Calculated properties

GeBrF [Pnma] by r2SCAN+rVV10 -> net magnetic moment μ 0.00 μB per atom
La8IrGe2 [C2/m] by r2SCAN -> net magnetic moment μ 0.00 μB per atom
Zr4MnZn3 [P4/mmm] by r2SCAN -> net magnetic moment μ 0.22 μB per atom
CrMoF7 [P-1] by r2SCAN+U+rVV10 (remark: the magnetic order is undecided) -> net magnetic moment μ 0.00 μB per atom
Ir2Si3 [P6_3/mmc] by r2SCAN -> net magnetic moment μ 0.00 μB per atom
V6FeGe [Pm-3] by r2SCAN -> net magnetic moment μ 0.00 μB per atom
MnRh2S4 [Fd-3m] by r2SCAN -> net magnetic moment μ 0.00 μB per atom
Tc3FeAl8 [P4/mmm] by r2SCAN -> net magnetic moment μ 0.19 μB per atom
Rb3ThPu2Se6 [C2/m] by r2SCAN+rVV10 -> net magnetic moment μ 0.92 μB per atom
Cu2CrF6 [Pnnm] by r2SCAN+U -> net magnetic moment μ 0.22 μB per atom
CuFeSe2 [P-42m] by r2SCAN -> net magnetic moment μ 0.00 μB per atom
Ca2CuUS5 [Cmc21] by r2SCAN -> net magnetic moment μ 0.00 μB per atom
CuBSeS [Cc] by r2SCANh -> net magnetic moment μ 0.00 μB per atom
Bi3FeO6 [Cmc2_1] by r2SCAN -> net magnetic moment μ 0.00 μB per atom
TlVF3 [P6_3/mmc] by r2SCAN -> net magnetic moment μ 0.00 μB per atom
Ni2Rh3 [C2/m] by r2SCAN -> net magnetic moment μ 0.68 μB per atom
Cu4TiTe4 [I-42m] by r2SCAN+rVV10 -> net magnetic moment μ 0.00 μB per atom
SrVF6 [R-3m], opposite spins on successive (10-10) layers by HSE06 -> net magnetic moment μ 0.00 μB per atom
CoIr3 [Cmmm] by r2SCAN -> net magnetic moment μ 0.00 μB per atom
Yb2O2Se (ytterbium oxide selenide) [P-3m1] by r2SCAN -> net magnetic moment μ 0.36 μB per atom
Ba2LaRuO6 [R-3], -2% strain applied along the [11-20] axis by PBEsol (remark: not the ground state) -> net magnetic moment μ 0.30 μB per atom
Na4TlCu3F12 [Im-3] by r2SCAN+U -> net magnetic moment μ 0.10 μB per atom
FeIrCl6 [P-31c] by r2SCAN+U+rVV10 -> net magnetic moment μ 0.00 μB per atom
KGdO2 [R-3m] by r2SCAN -> net magnetic moment μ 0.00 μB per atom
BiMnIn2S6 [P-1] by r2SCAN -> net magnetic moment μ 0.00 μB per atom
AgMg2InS4 [Pmn2_1] by HSE06 -> net magnetic moment μ 0.00 μB per atom
Sc2Ti5Ge2N10 [P-3m1] by r2SCAN -> net magnetic moment μ 0.00 μB per atom
Co3Ni2 [P4/mmm] by HSE03 -> net magnetic moment μ 1.41 μB per atom [experiment: Co0.6Ni0.4 (alloy, Fm-3m): saturation moment per atom 1.33 μB]
Ac2FeSbO7 [Imma] by r2SCAN+U -> net magnetic moment μ 0.00 μB per atom
ScTi3 [Pmmn] by r2SCAN -> net magnetic moment μ 0.00 μB per atom
EuCuScS3 [P2_1/m] by r2SCAN -> net magnetic moment μ 0.00 μB per atom
TiP-type molybdenum monocarbide by r2SCAN+rVV10 -> net magnetic moment μ 0.00 μB per atom